VNbO<sub>4</sub> in Pc was studied in CHGNet 0.3.0 (machine-learned potential), where its cell volume V equals 139.8 Å³ and its number of formula units Z equals 2. ScCrH<sub>2</sub> in Pmmm was studied in GGA-PBEsol, where its volume of the conventional unit cell (Z = 1) equals 40.03 Å³ and its volume per atom equals 10.01 Å³. Within vdW-DF3-opt2, Ti<sub>5</sub>Ru<sub>6</sub>Al in Immm is found to have a unit-cell volume of 339.9 Å³ and a number of formula units Z of 2. BaCa<sub>2</sub>Sn in Cmcm was studied in PET-OMat-S (machine-learned potential), where its conventional cell volume (16 atoms) equals 644.6 Å³. Within GGA-PBE, PdSi in P2<sub>1</sub>3 is found to have a volume of the unit cell of 116.3 Å³ and a number of atoms in the cell of 8. Within GGA-PBE, Ag2CuSn in Pmn21 is found to have a unit cell volume (8 atoms) of 145.1 Å³ and a volume per atom of 18.14 Å³. Within r²SCAN, Ni<sub>6</sub>Ag<sub>3</sub>Cd<sub>2</sub>In<sub>13</sub> in P3m1 is found to have a unit-cell volume (Z = 1) of 470.4 Å³. VCu in Pbcm was studied in GGA-PBEsol, where its volume of the unit cell (72 atoms) equals 877.0 Å³. CuHg<sub>2</sub>BSe<sub>3</sub>S in P1 was studied in PET-MAD-S 1.6+D3(BJ) (machine-learned potential), where its volume of the conventional unit cell (8 atoms) equals 170.0 Å³. NbMoS<sub>3</sub>Se in Cm was studied in rVV10, where its cell volume V equals 478.3 Å³ and its number of atoms in the cell equals 24. Within PET-OMAD-S+D3(BJ) (machine-learned potential), Li5VO5 in C2/m is found to have a conventional cell volume of 183.8 Å³ and a number of atoms in the cell of 22. InSbS<sub>3</sub> in C2/m was studied in rVV10, where its volume of the conventional unit cell equals 506.2 Å³ and its number of atoms in the cell equals 20.